Simulation summary

1. MnV2O6 (C2/m): r2SCAN+U T_Curie 33 K, T_MFA 82 K, θCW 82 K, width of the magnon spectrum 15 meV
2. Ti2CN (C2/m, No. 12), +3% uniaxial deformation along [100]: OFR2 density of states within about 0.2 eV of the Fermi energy 0.335 states/eV per atom
3. TiCuAl6 (P4/mmm): optB88-vdW density of states within about 0.2 eV of the Fermi energy 0.535 states/eV per atom
4. Zr2IrSi (P21/m, No. 11): r2SCAN unscreened free-carrier plasma energy ħω_p 3.82 eV, minimum principal-axis bare plasma energy ħω_p,min 2.83 eV, lowest plasmon energy ħω_pl 17.03 eV, −Re(ε)/Im(ε) at a wavelength of 633 nm 0.11, solar absorptance of an opaque sample 43 %, fraction of daylight transmitted by a 10-nm-thick film 27 %